{"formula": "Hf8Fe3Ni", "sg": "P422", "xc": "DFT (LDA)", "cell volume per atom [Å³/atom]": 16.9}
{"formula": "ScWMoB6", "sg": "P3m1", "xc": "DFT-r2SCAN", "cell volume per atom [Å³/atom]": 9.3}